With r2SCAN+rVV10, we obtain for Br6 I1 Ir1 (C2/m) a volume per atom of 34.2 A^3/atom.

With PET-OMAD-S (machine-learned potential), we obtain for Al5 P1 Sb4 (I-4) ((001)-plane biaxial strain: +2.4%) a direction-averaged lattice contribution to the thermal conductivity at 300 K of 20.65 W/mK, a basal-plane (⊥ c) lattice thermal conductivity at T = 300 K of 21.57 W/mK, a κph ∥ c at 300 K of 18.83 W/mK and a κl,avg (300 K, no isotope scattering) of 20.94 W/mK.

With r2SCAN+rVV10, we obtain for Ag4 Ba1 Te3 (P4/mmm) a root mean square atomic displacement (Ag, ∥ c, 298 K) of 0.234 angstrom, an rms thermal displacement of Ag atoms normal to the c axis at 298 K of 0.201 angstrom, a root mean square atomic displacement (Ba, ∥ c, 298 K) of 0.204 angstrom, an rms thermal displacement of Ba atoms normal to the c axis at 298 K of 0.128 angstrom, a root mean square atomic displacement (Te, ∥ c, 298 K) of 0.145 angstrom and an rms thermal displacement of Te atoms normal to the c axis at 298 K of 0.183 angstrom.

Calculations on Mg1 O8 Te3 (C2/c) with r²SCAN yield a volume per atom of 12.4 A^3/atom.